Simulation summary

PBEsol gives scheelite-type yttrium tantalate a median energy of optical transitions of 8.474 eV. r2SCAN+D3(BJ) gives AlSCl in R3m a median energy of optical transitions of 8.530 eV. r2SCAN+rVV10 gives ordered GeS$_{0.5}$Te$_{0.5}$ in Pm a median energy of optical transitions of 2.707 eV. LDA predicts that Zr2N2Te in Immm (+3% biaxial strain in the (001) plane) has a median energy of optical transitions of 3.554 eV, a total energy per atom referenced to zero strain of 24.65 meV per atom and an avg. in-plane stress (+ = tension) of 7.023 GPa. HLE17 predicts that CaSbO$_3$ in R$\bar{3}$ (using the CaBiO$_3$ cell parameters) has a median energy of optical transitions of 5.500 eV. OFR2 gives Sc2SiGeO7 in Imma a median energy of optical transitions of 8.413 eV. PBEsol predicts that Ba$_2$Sc$_2$O$_5$ in Pbam (external pressure of 8 GPa) has a median energy of optical transitions of 8.236 eV. PBEsol predicts that ordered La$_2$Se$_{1.5}$S$_{1.5}$ in Pm (superlattice period 1 + 1) has a median energy of optical transitions of 4.758 eV. TM predicts that RbInF2Cl2 in P4/mmm (cell parameters taken from CsInF2Cl2) has a median energy of optical transitions of 10.00 eV. PBEsol gives SrZrTeO$_6$ in P312 (external pressure of 6 GPa) a median energy of optical transitions of 8.918 eV. PBEsol gives Mg$_4$SSe$_2$Te in C2 a median energy of optical transitions of 5.730 eV and a total energy with respect to the I$\bar{4}$2m-ordered phase of 5.471 meV per atom. HSE06+BSE gives C2N2Te in Cmce a median energy of optical transitions of 6.029 eV. rSCAN gives ZrMoWO$_8$ in Cm a median energy of optical transitions of 6.892 eV.